Within r2SCAN, Ti2AlB2 (space group P-6m2, hexagonal) is found to have an area-weighted mean surface energy from the Wulff construction of 2.503 J/m^2, a fraction of the Wulff shape covered by the predominant {hkl} family of 45 %, an equilibrium morphology flatness of 1.12, a Wulff shape elongation of 1, a particle sphericity from the Wulff construction of 0.95 and an E_form (5 nm NP) of -0.594 eV atom⁻¹.